Calculated properties

Task: estimate the r2SCAN+SOC result for Fe8Nb3Hf (P3m1).
Answer: spin part of the magnetisation 1.17 T

Task: estimate the r2SCAN+SOC result for Ru6CrSc5 (Immm).
Answer: spin part of the magnetisation 0.08 T